{"formula": "HgSiI2", "sg": "Pmma", "xc": "HSE06+D3", "unit-cell volume (Z = 4) [Å³]": 628.8}